Simulation summary

| Formula | Symmetry | Theory | Conventional cell volume [Å³] | Number of formula units Z |
|---|---|---|---|---|
| In$_{2}$Al$_{4}$N$_{5}$Sb | P3m1, #156 | MACE-MPA-0 (machine-learned potential) | 182.2 | 1 |